Simulation summary

Formula, Space group, System, Theory, Remark, Result
Zr2TiSnTe8, P2/m, "As(Te) center (next to 1 Sn, 1 Ti and 1 Zr), 1 in every 16 substituted", PET-OMat-S (machine-learned potential), doubtful: it includes the strain energy of another functional's geometry, substitutional energy 0.91 eV
ZrVRu2, P4/mmm, -, r²SCAN, -, enthalpy of formation -0.41 eV per atom
Zn2(SeO3)F2, Pnma, at 600 kelvin, r²SCAN, -, 50% quantile of the κL-weighted phonon frequency distribution 55 cm^-1; 90% quantile of the κL-weighted phonon frequency distribution 278 cm^-1
Na2SiO3, Cmc2_1, -, r²SCAN, signs depend on the cell's orientation, piezoelectric stress coefficient e15 0.11 C/m²; piezoelectric stress coefficient e24 0.11 C/m²; piezoelectric stress coefficient e31 0.14 C/m²; piezoelectric stress coefficient e32 0.18 C/m²; piezoelectric stress coefficient e33 -0.56 C/m²
CoRh2TiO6, R3, -, r2SCAN+U, -, ⟨μ_spin(Co)⟩ including induced moments 3 Bohr magnetons
Lu2O2(O2), C2/m, "V(O) center, Wyckoff 4i, at 0.4 0 0.55 in direct coordinates", r2SCAN with HSE06 band edges, -, (−3/−4) transition level above the valence band 3.67 eV; (−3/−4) transition level below the conduction band 2.26 eV
K4CaPu3O8, R-3m, -, r2SCAN+U, -, spontaneous magnetization 0.60 T; spin polarization at EF 100 %
YScPd2, P4/mmm, -, r²SCAN, -, absorptive part of the interband relative permittivity at 0.5 eV 11; absorptive part of the interband relative permittivity at 0.75 eV 6.0; absorptive part of the interband relative permittivity at 1 eV 10; absorptive part of the interband relative permittivity at 1.25 eV 13; absorptive part of the interband relative permittivity at 1.5 eV 11; absorptive part of the interband relative permittivity at 2 eV 6.3
Cu2ZnIn2S5, Cm, -, HSE06 with spin–orbit coupling, -, S_undoped(600 K) -598 uV/K; S_undoped(900 K) -418 uV/K
NiAs-type PtSb, -, -, r²SCAN, -, avg. Bader vol. (Pt) 21.1 Å^3; avg. Bader vol. (Sb) 20.7 Å^3
Mg6PtIn2, P-62m, -, r²SCAN, -, absorptive part of the interband relative permittivity at 3 eV 8.6; absorptive part of the interband relative permittivity at 5 eV 2.6
Sn(110)/hexagonal MoS2(0001) interface, -, -, r2SCAN+rVV10, this method failed a lab check: work of separation, ideal work of separation (W_sep) 0.38 J/m2